{"compound": "KAg₂ScCl₆", "space_group": "R3", "method": "r²SCAN+rVV10", "basal-plane hole effective mass [m0]": 2.5, "hole eff. mass (c direction) [m0]": 1.7}